When Ag3AuTeSe (R3) (+1.6% biaxial strain in the (0001) plane) is calculated with DFT (r2SCAN), the lowest ω_opt(Γ) (< 0 if imaginary) is 41.41 cm^-1.